{"formula": "Mn2Co4SiAs", "sg": "P4/mmm", "case": "(112) surface", "xc": "r2SCAN", "surface energy [J/m2]": 2.00}
{"formula": "orthorhombic AlAu₂Ba", "sg": "No. 62", "xc": "r2SCAN", "width of the energy range where the principal components of Re ε differ in sign [eV]": 0.00, "average interband ε₂ between 800 and 2500 nm": 37}
{"formula": "(001)-oriented rock-salt PuSb surface", "case": "6.1 Å thick film", "xc": "HSE06", "work function φ [eV]": 4.37}
{"formula": "Sr2CaWO6", "sg": "P21/c", "case": "at 600 K", "xc": "r2SCAN", "heat-carrier mean free path (median) [nm]": 12, "median phonon group velocity (heat-carrying modes) [km/s]": 2.9, "median relaxation time τ of the heat carriers [ps]": 3.6}
{"formula": "orthorhombic FeBiEu₂O₇", "sg": "No. 74", "xc": "r2SCAN+U", "Eu 5d contribution to N(EF) in states per eV per Eu atom": 0.012, "Eu 4f contribution to N(EF) in states per eV per Eu atom": 1.41, "Bi 6s contribution to N(EF) in states per eV per Bi atom": 0.002, "Bi 6p contribution to N(EF) in states per eV per Bi atom": 0.017, "Fe 3d contribution to N(EF) in states per eV per Fe atom": 0.095, "O 2p contribution to N(EF) in states per eV per O atom": 0.097}
{"formula": "anapaite (Ca₂Fe(PO₄)₂·4H₂O)", "xc": "r2SCAN+U", "elastic stiffness C45 [GPa]": 2.3, "elastic stiffness C46 [GPa]": -6.8, "elastic stiffness C56 [GPa]": -0.2}
{"formula": "orthorhombic Mg₂CaSe₃", "sg": "No. 71", "xc": "HSE06", "theoretical smallest valence-to-conduction band gap at the same k-point [eV]": 3.221}
{"formula": "orthorhombic SnTi₂CaO₆", "sg": "No. 38", "xc": "r2SCAN", "average Ca vibrational frequency ωav [cm-1]": 197, "average Ti vibrational frequency ωav [cm-1]": 342, "average Sn vibrational frequency ωav [cm-1]": 131, "average O vibrational frequency ωav [cm-1]": 410}
{"formula": "tetragonal HfSc₂Al", "sg": "No. 123", "xc": "PET-MAD-S 1.6 (machine-learned potential)", "Voigt–Reuss–Hill shear modulus [GPa]": 50.52, "Young's modulus (Voigt–Reuss–Hill average) [GPa]": 122.8, "C11 [GPa]": 122.6, "C12 [GPa]": 37.20, "C13 [GPa]": 54.58, "C33 [GPa]": 108.4}
{"formula": "substitutional Y on the Ti site at the C49-TiSi₂(021)/Si(110) interface", "case": "1.19·10¹⁴ at./cm²", "xc": "r2SCAN", "remark": "an idealized interface; this method failed its lab check", "electron Schottky barrier height [eV]": 0.40, "barrier height for hole injection from the contact [eV]": 0.38}
{"formula": "monoclinic UCs₄Cl₇", "sg": "No. 12", "xc": "HSE06", "maximum absolute local magnetic moment on U (atomic-sphere integration) [μ_B]": 2.70}
{"formula": "CuF", "sg": "F-43m", "xc": "PBEsol", "theoretical Eg [eV]": 0.00}